Computed values

r2SCAN+rVV10 run on SrHgGa2Cl8 (R-3) finished: field gradient Vzz (Sr) = 0.00 ×10²¹ V/m², field gradient Vzz (Ga) = -6.21 ×10²¹ V/m², field gradient's asymmetry (Ga) = 0.00, quadrupole coupling size (Ga) = 25.7 MHz, highest NQR line (Ga) = 12.8 MHz
r²SCAN run on UNi4Sn (F-43m) finished: field gradient Vzz (Ni) = -5.83 ×10²¹ V/m², field gradient's asymmetry (Ni) = 0.02, quadrupole coupling size (Ni) = 22.8 MHz, highest NQR line (Ni) = 11.4 MHz, field gradient Vzz (Sn) = 1.28 ×10²¹ V/m², field gradient's asymmetry (Sn) = 0.00